crystal	symmetry	system	method	remark	result
HgAg2SiTeSe3	#8	n-type conduction	r2SCAN + spin-orbit coupling	The undoped crystal's own electrons and holes change the coefficient by 10 μV/K or more up to 10¹⁸ per cm³ at 600 K and up to 10¹⁹ at 900 K, and the second set's often at heavier doping and lower temperature too. Those values hang on the gap, and on giving electrons and holes the same relaxation time. r2SCAN usually makes a gap too narrow. HSE06 gives these bands a gap of 0.81 eV	S at carrier concentration 1e+18 cm⁻³ and T = 900 K -142 uV/K; S at carrier concentration 1e+19 cm⁻³ and T = 900 K -182 uV/K; S at carrier concentration 1e+20 cm⁻³ and T = 900 K -134 uV/K
sinoite (disilicon dinitride oxide)	-	vanadium dopant on a Si site	DD-RSH-CAM	-	emission linewidth at 300 K for electron capture by the 0 charge state 0.84 eV